## BaIrRhO6 in No. 149
r2SCAN results
computed electronic band gap: 0.00 eV

## TaNb6Pd in Pm-3
r2SCAN results
CIE L*: 85
color coordinate a*: 1
b*: 5
CIELAB chroma C*: 5

## PbO2 in No. 62, point defect Cd_{Pb}, 12.5% Cd doping
PBEsol results
DOS within ~0.4 eV of EF: 0.792 states/eV per atom

## Mg2Ir3P in No. 166
r2SCAN results
average Bader volume of Mg: 5.6 Å3
average Bader volume of Ir: 22.2 Å3
average Bader volume of P: 13.4 Å3